DFT results

| Compound | Symmetry | Functional | Reuss bulk modulus K_R at 300 K (r2SCAN) [GPa] |
|---|---|---|---|
| Sc2TiN3 | I4/mmm, no. 139 | r²SCAN, Reuss's bound at 300 K | 224.0 |